| Crystal | Symmetry | Theory | Result |
|---|---|---|---|
| WLa2N4 | Fddd | r2SCAN | electron Fröhlich parameter αe 1.25; binding energy of the electron polaron 65 meV; polaron mass for electrons 0.58 m_0; valence-band Fröhlich constant 2.19; polaron binding energy for holes 114 meV; polaron-renormalised hole mass 2.1 m_0 |
| dialuminum trisulfide | Cmc2_1 | r2SCAN+rVV10 and r2SCAN | electron Fröhlich parameter αe 1.02; binding energy of the electron polaron 56 meV; polaron mass for electrons 0.69 m_0; valence-band Fröhlich constant 1.96; polaron binding energy for holes 111 meV; ⟨ħω_LO⟩ 54 meV |
| lithium niobite | P6_3/mmc | r2SCAN | electron Fröhlich parameter αe 1.64; binding energy of the electron polaron 110 meV; valence-band Fröhlich constant 0.843; polaron binding energy for holes 56 meV; polaron-renormalised hole mass 0.80 m_0 |
| pyrochlore Pt2Tl2O7 | - | r2SCAN | electron Fröhlich parameter αe 0.814; binding energy of the electron polaron 25 meV; polaron mass for electrons 0.54 m_0; valence-band Fröhlich constant 1.49; polaron binding energy for holes 46 meV; polaron-renormalised hole mass 2.3 m_0 |
| La2Te4O11 | C2/c | r2SCAN | electron Fröhlich parameter αe 4.46; binding energy of the electron polaron 218 meV; valence-band Fröhlich constant 4.63; polaron binding energy for holes 229 meV; ⟨ħω_LO⟩ 46 meV |
| GaMgAgF6 | P-31c | r2SCAN | electron Fröhlich parameter αe 3.88; binding energy of the electron polaron 171 meV; polaron mass for electrons 1.3 m_0; ⟨ħω_LO⟩ 42 meV |
| CdCaBaSb2 | Cmc2_1 | r2SCAN+rVV10 and r2SCAN | electron Fröhlich parameter αe 0.677; binding energy of the electron polaron 12 meV; polaron mass for electrons 0.34 m_0; valence-band Fröhlich constant 0.579; polaron binding energy for holes 11 meV; polaron-renormalised hole mass 0.29 m_0 |
| BaUO4 | Pbcm | r2SCAN | electron Fröhlich parameter αe 11.1; valence-band Fröhlich constant 4.43; polaron binding energy for holes 262 meV; ⟨ħω_LO⟩ 56 meV |
| perovskite lanthanum tungsten nitride | - | r2SCAN | electron Fröhlich parameter αe 0.991; binding energy of the electron polaron 71 meV; polaron mass for electrons 1.0 m_0; valence-band Fröhlich constant 1.27; polaron binding energy for holes 92 meV; polaron-renormalised hole mass 1.8 m_0 |
| In2TeS2 | I4_1md | r2SCAN+rVV10 and r2SCAN | electron Fröhlich parameter αe 0.715; binding energy of the electron polaron 18 meV; polaron mass for electrons 0.26 m_0; ⟨ħω_LO⟩ 25 meV |
| YSeO4F | C2/m | r2SCAN | electron Fröhlich parameter αe 3.55; binding energy of the electron polaron 208 meV; polaron mass for electrons 2.2 m_0; valence-band Fröhlich constant 11.4; ⟨ħω_LO⟩ 56 meV |
| Bi2NdO4Br | P4/mmm | r2SCAN | electron Fröhlich parameter αe 1.50; binding energy of the electron polaron 64 meV; polaron mass for electrons 0.36 m_0; valence-band Fröhlich constant 3.06; polaron binding energy for holes 135 meV; ⟨ħω_LO⟩ 42 meV |
| ZnCu2Sr2O2S2 | I4/mmm | r2SCAN | electron Fröhlich parameter αe 1.08; binding energy of the electron polaron 40 meV; polaron mass for electrons 0.28 m_0; ⟨ħω_LO⟩ 37 meV |
| lanthanum lutetium oxide | R-3 | r2SCAN | electron Fröhlich parameter αe 2.21; binding energy of the electron polaron 152 meV; polaron mass for electrons 1.0 m_0; valence-band Fröhlich constant 3.84; polaron binding energy for holes 269 meV; ⟨ħω_LO⟩ 67 meV |
| GaNdBaO4 | P2_12_12_1 | r2SCAN | electron Fröhlich parameter αe 2.81; binding energy of the electron polaron 159 meV; polaron mass for electrons 1.6 m_0; ⟨ħω_LO⟩ 55 meV |
| sodium hydrazinidoborane | P2_1/c | r2SCAN | electron Fröhlich parameter αe 4.23; binding energy of the electron polaron 187 meV; polaron mass for electrons 3.8 m_0; valence-band Fröhlich constant 14.0; ⟨ħω_LO⟩ 41 meV |
| strontium tantalum oxynitride | Cc | r2SCAN | electron Fröhlich parameter αe 1.59; binding energy of the electron polaron 114 meV; valence-band Fröhlich constant 2.73; polaron binding energy for holes 199 meV; ⟨ħω_LO⟩ 71 meV |
| K3Ag3As2 | R-3m | r2SCAN+rVV10 and r2SCAN | electron Fröhlich parameter αe 0.896; binding energy of the electron polaron 15 meV; polaron mass for electrons 0.32 m_0; valence-band Fröhlich constant 1.31; polaron binding energy for holes 21 meV; polaron-renormalised hole mass 1.0 m_0 |